Simulation summary

We ran DFT (r2SCAN) on Y₂Zn₇In [P4̄m2] (remark: metallic, and in good metals electrons carry most of the heat) and found that its B/G ratio is 2.17, its speed of sound (longitudinal) is 4.45 km s⁻¹, its transverse sound velocity is 2.38 km s⁻¹, its Debye sound velocity vD is 2.66 km s⁻¹, its θ_Debye is 299 K and its glass limit of κ_lat is 0.73 W/(m K).

When Y₂IrPt₃Ga₄ [P4̄m2] is calculated with DFT (r2SCAN) (remark: metallic, and in good metals electrons carry most of the heat), the B/G ratio is 4.67, the speed of sound (longitudinal) is 4.09 km s⁻¹, the transverse sound velocity is 1.67 km s⁻¹, the Debye sound velocity vD is 1.89 km s⁻¹, the θ_Debye is 214 K and the glass limit of κ_lat is 0.60 W/(m K).